Simulation summary

Compound  Symmetry  Functional  net spin moment [μ_B/atom]
GdRbP₂S₆  P1̄  r2SCAN+rVV10  0.70